First-principles data

SevenNet-l3i5 (machine-learned potential) gives perovskite KYbF<sub>3</sub> an energy of formation of -3.67 eV per atom. r2SCAN predicts that NaBiP<sub>2</sub>S<sub>6</sub> (P1, no. 1) has a nearest neighbours (P–S) of 2.00 Å, a nearest neighbours (Bi–S) of 2.77 Å and a nearest neighbours (Na–S) of 2.87 Å. r2SCAN gives Sr3Al3NbSi2O14 (P321) an electrons per atom (filled shells, O 2p) of 5.2 and a band centre from the valence band top (filled shells, O 2p) of -2.09 eV. r2SCAN gives Ca3Zn11 (Immm) an electrons per atom (filled shells, Zn 3d) of 10 and a band centre from the Fermi level (filled shells, Zn 3d) of -7.52 eV. r2SCAN predicts that Sr3LaCu4O8 (Pmc21) has a shear modulus of 49.4 GPa, a Young's modulus of 129 GPa, a Poisson ratio of 0.31, a density of 5.88 g/cm³, a hydrostatic bulk modulus of 113 GPa and a universal anisotropy index of 0.32. r2SCAN+D3(BJ) predicts that NaBaSF (P4/nmm, no. 129) (uniaxial strain ε = +3.6% along [001]) has a calculated band gap of 3.92 eV. HSE06 predicts that ordered Ge<sub>0.5</sub>Si<sub>0.5</sub> (P2<sub>1</sub>, no. 4) has a volume of 21.4 Å³ per atom. PET-OMat-S (machine-learned potential) predicts that Li3CeBi2 intermetallic (P-3m1) (remark: without LO-TO splitting) has a top optical phonon of 345 cm⁻¹. r2SCAN+U gives LaYCo<sub>2</sub>O<sub>6</sub> (Pmc2<sub>1</sub>, no. 26) a hole mass (along c) of 5.5 m_e, a hole mass (along b) of 7.7 m_e and a hole mass (along a) of 9.4 m_e. r2SCAN predicts that Ni6Ge5 (C2/m) has a states at the Fermi level of 0.29 per eV per atom. r2SCAN predicts that NiV<sub>4</sub>S<sub>8</sub> (C2/m, no. 12) has a hydrostatic bulk modulus of 65.3 GPa. r2SCAN+rVV10 gives LiSCN (Pnma, no. 62) an energy of formation of -0.46 eV per atom. r2SCAN with hybrid band edges gives the a-Y<sub>0.6</sub>Nb<sub>0.4</sub>O<sub>1.16</sub>N<sub>0.5</sub>/GaN heterojunction (remark: a learned potential made the glass) a hole barrier of 0.026 eV. r2SCAN with HSE06 band edges predicts that Cl on O's site in SrB2O4 (Pbcn) (site 8d at 0.09 0.24 0.59, in the growth that favours it most) has a formation energy with Fermi level at valence band top (charge 0) of 4.20 eV and a formation energy with Fermi level at valence band top (charge -1) of 8.37 eV. r2SCAN shifted to the HSE06 gap predicts that Li2Ba2NpS5 (C2/m) has a refractive index at 589 nm (at 24° from a) of 2.22, a refractive index at 589 nm (along b) of 2.33 and a refractive index at 589 nm (at 52° from c) of 2.39. HSE06+SOC predicts that In<sub>5</sub>S<sub>5</sub>Br (Pmn2<sub>1</sub>, no. 31) has a undoped conductivity over relaxation time (a, 900 K) of 0.00023 ×10¹⁸ per Ω m s, a undoped conductivity over relaxation time (b, 900 K) of 6.8e-05 ×10¹⁸ per Ω m s and a undoped conductivity over relaxation time (c, 900 K) of 0.00016 ×10¹⁸ per Ω m s.